Simulation summary

* Ca2Fe2O5 (space group Ima2): PBEsol volume of the unit cell 432.7 Å³, number of atoms in the cell 36